Simulation summary

compound; space group; case; observed; method; remark; result
hexagonal Ga2AgMg6; P-62m; -; -; HSE; doubtful: it includes the strain energy of another functional's geometry; energy of formation -0.15 eV per atom
orthorhombic Y3BaF11; Pmma; -; -; r2SCAN shifted to the HSE06 gap; -; "refractive index at 589 nm (along a) 1.40; refractive index at 589 nm (along b) 1.41; refractive index at 589 nm (along c) 1.40"
hexagonal SnNaAs; P6_3mc; -; -; PET-MAD-S 1.6 (machine-learned potential); -; energy of formation -0.42 eV per atom
Fe2CoPt4Cu; P4mm; -; -; r²SCAN; -; "sizes of spin moments (with spin-orbit coupling, Fe) 3.28 μB; sizes of spin moments (with spin-orbit coupling, Co) 2.20 μB; net spin moment (with spin-orbit coupling) 9.68 μB per formula unit"
trigonal LiAcS2O8; P-3m1; -; -; r2SCAN shifted to the HSE06 gap; -; "refractive index at 589 nm (across c) 1.66; refractive index at 589 nm (along c) 1.65"
Y3Au2 on InAlAs2(001); -; -; -; r²SCAN; -; interface energy -0.93 J/m²
tetragonal TcWO4; I4_1md; -; -; r²SCAN; the magnetic order is undecided; "largest atomic moment 0.76 μB; magnetisation 0.18 T; size of the spin polarisation at Fermi level 71 %; lead of parallel spins over the best other order 3 meV per magnetic atom"
monoclinic Cs2As2OF10; P2_1/m; -; -; r²SCAN; -; "electron density of states mass 0.95 m_e; effective density of conduction states at 300 K 2.3e+19 per cm³; distance to the next conduction band 0.38 eV; hole density of states mass 26 m_e; effective density of valence states at 300 K 3.2e+21 per cm³; distance to the next valence band 0.00 eV"
β-BeLi2SiO4; -; (0 1 0)-oriented surface, outermost layer O, subsurface LiBe, O and O, from the bulk band edges; -; r²SCAN; -; surface ionization energy 7.06 eV
orthorhombic UICl2; Cmcm; -; -; r2SCAN+rVV10; -; "field gradient Vzz (I) -25.9 ×10²¹ V/m²; field gradient's asymmetry (I) 0.60; quadrupole coupling size (I) 432 MHz; highest NQR line (I) 122 MHz; field gradient Vzz (Cl) -4.93 ×10²¹ V/m²; field gradient's asymmetry (Cl) 0.36"
AgFeF5; C2/c; -; -; r2SCAN+U; -; "mean phonon frequency (Ag) 147 cm-1; mean phonon frequency (Fe) 284 cm-1; mean phonon frequency (F) 275 cm-1"
orthorhombic GaIn3; Imm2; -; -; r²SCAN; -; computed band gap 0.00 eV
orthorhombic SnGeO4; Cmmm; Ge_Sn; -; DD-RSH-CAM; -; "transition level above valence band (+1/0) 1.70 eV; transition level below conduction band (+1/0) 2.57 eV"
rhombohedral Sr6YCrB6O18; R-3; at 600 K; -; r2SCAN+U; -; "median free path (heat carriers) 11 nm; median speed (heat carriers) 3.0 km/s; median lifetime (heat carriers) 2.7 ps"
tetragonal MoSc8; I4/mmm; -; -; r²SCAN; -; "states at the Fermi level per eV per atom of its element (Sc 3d) 0.89; states at the Fermi level per eV per atom of its element (Mo 4d) 0.60"
orthorhombic Ho2SrS4; Pnma; -; density 5.37 g/cm³ (CaFe2O4 type, X-ray density); r²SCAN; -; "shear modulus 35.8 GPa; Young's modulus 91.0 GPa; Poisson ratio 0.27; density 5.34 g/cm³; hydrostatic bulk modulus 65.1 GPa; universal anisotropy index 0.20"